DFT results

Crystal  Symmetry  Functional  Result
Zn6As3Br2Cl  Pbam, #55  HSE06 hybrid DFT  calculated direct band gap 2.49 eV; calculated E_gap with SO coupling 2.48 eV
CaCrRh2  P4/mmm, #123  HSE06 hybrid DFT  calculated band gap 0.00 eV
Sc4SeS5  C2/m, #12  r2SCAN meta-GGA  ε_inf 7.32; ionic dielectric constant 11.7; refr. index 2.71; birefringence magnitude 0.285; sub-bandgap reflectance 0.212; electronic polarizability αe 35.9 Å³ per formula unit
Hf2FeGe2  C2/m  r2SCAN meta-GGA  Bader partial charge averaged over Hf sites 1.42 e; Bader partial charge averaged over Fe sites -0.30 e; Bader partial charge averaged over Ge sites -1.27 e